{"formula": "NaInTe2", "sg": "R-3m", "xc": "PET-OMat-S (machine-learned potential)", "unit cell volume (hexagonal axes) [Å³]": 375.2, "number of atoms in the cell": 12, "volume per atom [Å³]": 31.26}
{"formula": "TiSbSe₄", "sg": "C2/m", "xc": "r²SCAN+rVV10", "volume of the conventional unit cell (Z = 2) [Å³]": 297.1}
{"formula": "NiS (nickel monosulfide)", "sg": "P4₂/mmc", "xc": "r²SCAN", "unit cell volume (4 atoms) [Å³]": 62.48}
{"formula": "PbCuAsS3", "sg": "Pmn21", "xc": "vdW-DF3-opt2", "cell volume [Å³]": 537.8, "number of atoms in the cell": 24, "volume per atom [Å³]": 22.41}